Calculated properties

When ZrC(100) covered by NiSi2(111) is calculated with r2SCAN+rVV10, the work per unit area to separate the interface into two free surfaces is 2.46 J m⁻², the shortest interfacial contact distance is 1.91 Å and the Φ(film) − Φ(substrate) is 0.555 eV.
When the ordered GaSe0.75S0.25 (11-20) surface (P63mc) is calculated with r2SCAN+rVV10, the surface energy per unit area is 0.85 J m⁻².
We ran r2SCAN+rVV10 on S4SnY2 (C2/m) and found that its C44 is 27.2 GPa, its C55 is 27.0 GPa, its C66 is 23.4 GPa, its C15 is 0.2 GPa, its C25 is -2.8 GPa and its C35 is 0.0 GPa.
We ran a dielectric-dependent hybrid + SOC on the Sr0.5Ba0.5ZrO3–KNbO3 heterointerface on a (001) PrScO3 substrate and found that its valence band step from the second layer to the first layer is -0.501 eV, its calculated band gap of the first layer is 5.599 eV and its calculated band gap of the second layer is 2.821 eV.